Calculated properties

When I2 Mg1 (space group R-3m) is calculated with rev-vdW-DF2, the cell volume V (hexagonal axes, 9 atoms) is 308.4 Å³ and the volume per atom is 34.27 Å³.
When Bi1 Cu2 (space group P63/mmc) is calculated with DFT (PBEsol), the cell volume V is 104.0 Å³ and the number of atoms in the cell is 6.
When LiOs2P2 (space group I4/mmm) is calculated with DFT (r2SCAN), the cell volume V is 147.8 Å³ and the number of formula units Z is 2.
When F12 Na3 Pd5 (space group C2/m) is calculated with DFT (r2SCAN), the cell volume V is 568.8 Å³ and the number of atoms in the cell is 40.